Computed values

Calculations on Si4C3Ge (Pmm2, No. 25) ((001) biaxial strain, ε_∥ = +2%, ε_⊥ = 0) with MS-B86bl yield a density of states within about 0.2 eV of the Fermi level of 0.098 states/eV per atom and a mean in-plane stress, positive in tension of 7.250 GPa.
Calculations on Sc9Hf2Zr (Immm, No. 71) (uniaxially strained by -1.5% along [010]) with HSEsol yield a volume of 23.4 Å³/atom.
Calculations on A15 V3Ga (Pm-3n, No. 223) with MACE-MPA-0 (machine-learned potential) yield a volume of 13.7 Å³/atom.
Calculations on Rb4FeSe4 (P42/nmc, No. 137) with r2SCAN+rVV10 yield a site moments (Fe) of 3.20 μB and a site moments (Se) of 0.05 μB.
Calculations on ZnMn2Se4 (Fd-3m, No. 227) with r²SCAN yield a net moment of 1.14 μB/atom.
Calculations on La5Rh (C2/m, No. 12) with r²SCAN yield an elastic constant (C11) of 47.1 GPa, an elastic constant (C12) of 16.8 GPa, an elastic constant (C13) of 11.3 GPa, an elastic constant (C22) of 71.9 GPa, an elastic constant (C23) of 13.4 GPa and an elastic constant (C33) of 37.2 GPa.
With HSE06, we obtain for VB3 (R-3m) (+1.6% uniaxial strain along [1-100]) a calculated band gap of 0.00 eV.
Calculations on GaAs/Zn0.4375Cd0.5625S on GaAs(110) with HSE06 + spin-orbit coupling (remark: this method failed a lab check: barrier for electrons) yield an electron barrier from the first layer into the second of -0.326 eV.